First-principles data

Crystal, Symmetry, Functional, Remark, Result
manganese palladium boride Mn2Pd6B, #123, r2SCAN meta-GGA, not an altermagnet, transport spin polarization for the optimal current direction 0.00 %; maximum altermagnetic spin splitting 0.00 eV; mean altermagnetic spin-splitting energy ⟨ΔE⟩ 0.000 eV
intermetallic Ti3Fe2Ga3, #189, r2SCAN meta-GGA, -, site-projected magnetic moment of Ti -0.50 μ_B; site-projected magnetic moment of Fe 1.85 μ_B; site-projected magnetic moment of Ga 0.03 μ_B